Computed values

r²SCAN gives the (110) Na2ZnB6O11 surface (space group C2/c, monoclinic) (top layer O, then Na, O, B, BO and NaBO2, from the bulk band edges) a VBM depth below vacuum of 6.3 eV.

SCAN predicts that the (10-11) facet of magnesium beryllium phosphide (MgBe2P2) (space group P-3m1, trigonal) (14.0 Å thick film) has a VBM depth below vacuum of 4.3 eV.

HSE predicts that the (10-1) facet of calcium gallium phosphide (Ca3Ga2P4) (space group C2/c, monoclinic) (top layer Ga, then CaP, from the bulk band edges) has a VBM depth below vacuum of 4.0 eV.

r²SCAN predicts that the (111) monoclinic La2NiMnO6 surface has a VBM depth below vacuum of 5.5 eV.

r2SCAN+rVV10 gives the (100) Ag2CdSiTe2Se2 surface (space group C2, monoclinic) a VBM depth below vacuum of 5.0 eV.

r²SCAN gives the (0001) KCdZn2(BO3)2F surface (space group P-31c, trigonal) (top layer half a plane of KF, then Zn, from the bulk band edges) a VBM depth below vacuum of 5.3 eV.

r²SCAN gives the (401) surface of Sr2Mg3ZnP4 (space group C2/m) a VBM depth below vacuum of 3.9 eV.

r²SCAN predicts that the (011) surface of La4Cu3MoO12 (space group P21/m) (ending in O over 2 O and La2MoO, from the bulk band edges) has a VBM depth below vacuum of 5.8 eV.

HSE gives the (011) facet of strontium magnesium germanide (Sr3MgGe2) (space group Ibam, orthorhombic) (top layer Ge, then Sr, from the bulk band edges) a VBM depth below vacuum of 3.6 eV.

HSE gives the (01-13) facet of theophrastite (Ni(OH)2) (top layer H (out of NiH2), then O, NiH (out of NiH2) and O, from the bulk band edges) a VBM depth below vacuum of 5.1 eV.

HSE gives the (001) facet of praseodymium niobium oxide (Pr3NbO7) (space group Cmcm, orthorhombic) (top layer 2 O, then PrNb, from the bulk band edges) (remark: 4f levels left out) a VBM depth below vacuum of 6.7 eV.

r2SCAN+rVV10 predicts that the (0001) facet of barium platinum iodide (Ba2PtI2) (space group R-3m, rhombohedral) has a VBM depth below vacuum of 7.0 eV.

r²SCAN predicts that the (001) Sr9La6Al6Re2Tc2O35 surface (space group C2/m, monoclinic) has a VBM depth below vacuum of 3.4 eV.

r²SCAN predicts that the (21-34) alpha-NaFeO2-type SrHfN2 surface (top layer SrHfN2, then SrHfN2, from the bulk band edges) has a VBM depth below vacuum of 2.9 eV.

r2SCAN+rVV10 predicts that the (101) surface of AgGaTeS (space group I212121) (ending in Ag over S, from the bulk band edges) has a VBM depth below vacuum of 5.5 eV.

HSE predicts that the (001) surface of Sn3GeO8 (space group Immm) (10.0 Å film) has a VBM depth below vacuum of 8.2 eV.

HSE predicts that the (10-11) facet of lead tin telluride (PbSnTe2) (space group R-3m, rhombohedral) (top layer half a plane of Sn, then Te, from the bulk band edges) has a VBM depth below vacuum of 4.5 eV.

r²SCAN gives the (010) surface of RbCdZrF7 (space group Cmcm) (ending in half a plane of Rb over F, from the bulk band edges) a VBM depth below vacuum of 7.3 eV.

HSE gives the (021) facet of cesium lutetium cadmium telluride (CsLuCdTe3) (space group Cmcm, orthorhombic) (top layer half a plane of Lu, then Te, from the bulk band edges) a VBM depth below vacuum of 4.3 eV.

r2SCAN+U gives the (100) Ni2SiO4 spinel surface a VBM depth below vacuum of 6.8 eV.

HSE predicts that the (110) surface of Ag2CdGeS4 (space group Pna21) (ending in CdGeS2 over AgCdS, from the bulk band edges) has a VBM depth below vacuum of 6.6 eV.

HSE gives the (110) surface of Hg2CdSeS2 (space group Cmc21) (ending in Hg2S2 over HgCdSeS, from the bulk band edges) a VBM depth below vacuum of 5.5 eV.

r²SCAN predicts that the (001) facet of sodium lanthanum niobium oxide (NaLaNb2O7) (space group I-4m2, tetragonal) has a VBM depth below vacuum of 4.2 eV.

HSE gives the (22-1) surface of C12H16CaK2N12O16 (space group C2/m) (ending in HO (out of HON) over H (out of C2H2ON), CN (out of CHN), HO2, half a plane of K2C2, HON, H (out of CHN), C2HON (out of C2H2ON), N (out of HON) and CHON, from the bulk band edges) a VBM depth below vacuum of 7.4 eV.